Calculated properties

| Compound | Case | Theory | Remark | κ_lat without phonon-isotope scattering [W/mK] | Isochoric heat capacity per unit volume [MJ/(m³ K)] | Mode-heat-capacity-weighted average anharmonic linewidth as a percentage of frequency | Third- to second-order force ratio F_3/F_2 in percent at classical thermal displacements |
|---|---|---|---|---|---|---|---|
| cubic quadruple perovskite CaMn7O12 | at 300 kelvin | r2SCAN+U | metallic, and in good metals electrons carry most of the heat; the lattice part leaves out scattering by electrons, so may be too high | 4.4 | 3.23 | 3.5 | 15 |